DFT results

| Crystal | Space group | Method | Result |
|---|---|---|---|
| sodium cyanate (NaOCN) | R3m, No. 160 | HSE06 hybrid DFT | unit-cell volume (hexagonal axes) 173.8 Å³; number of formula units Z 3 |
| intermetallic LiRhAl<sub>2</sub> | Fm-3m, No. 225 | DFT (PBE) | unit-cell volume 221.4 Å³; number of atoms in the cell 16 |
| cesium thulium zinc telluride (CsTmZnTe<sub>3</sub>) | Cmcm, No. 63 | optB86b-vdW | unit-cell volume 835.2 Å³; number of formula units Z 4 |
| intermetallic AgCuSn<sub>4</sub> | P4/mmm, No. 123 | MACE-MPA-0 (machine-learned potential) | unit-cell volume 149.9 Å³; number of atoms in the cell 6 |
| scandium copper zinc silicide (Sc<sub>3</sub>CuZn<sub>3</sub>Si<sub>2</sub>) | P-62m, No. 189 | BEEF-vdW | unit-cell volume 149.1 Å³; number of formula units Z 1 |
| Zr<sub>5</sub>Mg<sub>2</sub>YCN<sub>7</sub> | I4mm, No. 107 | r2SCAN meta-GGA | unit-cell volume (Z = 2) 388.8 Å³ |
| Hf<sub>4</sub>CN<sub>2</sub> | Cccm, No. 66 | PET-OMat-S (machine-learned potential) | unit-cell volume (28 atoms) 380.0 Å³ |
| Sc<sub>4</sub>SbS<sub>2</sub> | Cmcm, No. 63 | r2SCAN meta-GGA | unit-cell volume (Z = 4) 571.5 Å³ |
| PuIn | P4/mmm | PBEsol+D3(BJ)-ATM | unit-cell volume 44.43 Å³; number of atoms in the cell 2 |
| LiPd2Cu | P4/mmm | r2SCAN meta-GGA | unit-cell volume 52.32 Å³; number of formula units Z 1; volume per atom 13.08 Å³ |
| Sn4SiGe5 | R3m | BEEF-vdW | unit-cell volume (hexagonal axes) 869.9 Å³; number of atoms in the cell 30; volume per atom 29.00 Å³ |
| Au4Ag3 | Immm | HSE06 hybrid DFT | unit-cell volume 245.9 Å³; number of formula units Z 2 |
| Ag<sub>2</sub>ClBr | R-3m, No. 166 | GFN1-xTB (tight binding) | unit-cell volume (hexagonal axes, 12 atoms) 280.6 Å³; volume per atom 23.38 Å³ |
| Pb<sub>4</sub>S<sub>3</sub>O | Pm, No. 6 | rVV10 | unit-cell volume 212.2 Å³; number of formula units Z 1 |
| BaZrSe3 | Pm-3m | r²SCAN+rVV10 | unit-cell volume (5 atoms) 143.7 Å³; volume per atom 28.74 Å³ |
| intermetallic BaNiSn<sub>2</sub> | Cmcm, No. 63 | r2SCAN meta-GGA | unit-cell volume 419.7 Å³; number of atoms in the cell 16 |
| copper molybdenum oxide (Cu<sub>2</sub>MoO<sub>4</sub>) | R-3, No. 148 | r²SCAN+U | unit-cell volume (hexagonal axes, Z = 18) 1799 Å³ |
| intermetallic ScRh<sub>4</sub>Ga<sub>3</sub> | Pmmm, No. 47 | DFT (PBEsol) | unit-cell volume (8 atoms) 112.8 Å³ |
| trigonal LiMnOs3 | P-3m1 | r2SCAN meta-GGA | unit-cell volume (80 atoms) 1174 Å³ |
| GaY2N3 | P3m1 | DFT (PBEsol) | unit-cell volume 94.29 Å³; number of atoms in the cell 6 |
| orthorhombic MnMo2Pt4V | Cmmm | SevenNet-l3i5 (machine-learned potential) | unit-cell volume 237.7 Å³; number of atoms in the cell 16 |
| Li<sub>2</sub>SiSe<sub>3</sub> | Imm2, No. 44 | B3LYP | unit-cell volume (Z = 2) 282.5 Å³ |
| intermetallic Nb<sub>6</sub>MoSn | Pm-3, No. 200 | PET-MAD-S 1.6 (machine-learned potential) | unit-cell volume 147.2 Å³; number of atoms in the cell 8; volume per atom 18.40 Å³ |
| intermetallic HfNi<sub>5</sub> | Cmmm, No. 65 | HSE06 hybrid DFT | unit-cell volume (12 atoms) 143.1 Å³ |
| L12 Pt<sub>3</sub>Fe | Pm-3m, No. 221 | revPBE+D3 | unit-cell volume (4 atoms) 56.92 Å³; volume per atom 14.23 Å³ |
| calcium yttrium telluride (CaY<sub>2</sub>Te<sub>3</sub>) | P-3m1, No. 164 | r2SCAN meta-GGA | unit-cell volume (6 atoms) 181.4 Å³; volume per atom 30.23 Å³ |
| sodium iodide (NaI) | Fm-3m, No. 225 | DFT (PBE) | unit-cell volume 279.2 Å³; number of formula units Z 4 |
| gold silver germanide (Au<sub>2</sub>AgGe) | P-6m2, No. 187 | PBE+D3(BJ) | unit-cell volume 78.73 Å³; number of formula units Z 1 |
| W<sub>2</sub>CGe | R3m, No. 160 | DFT (PBEsol) | unit-cell volume (hexagonal axes, Z = 3) 156.7 Å³ |
| O3-NaTiO2 | R-3m | SevenNet-0 (machine-learned potential) | unit-cell volume (hexagonal axes, 12 atoms) 130.5 Å³ |
| yttrium titanium nitride (YTi<sub>2</sub>N<sub>3</sub>) | I4/mmm, No. 139 | r²SCAN+SOC | unit-cell volume 135.4 Å³; number of atoms in the cell 12 |
| V2MoC3 | P63/mmc | r2SCAN meta-GGA | unit-cell volume (Z = 2) 113.9 Å³ |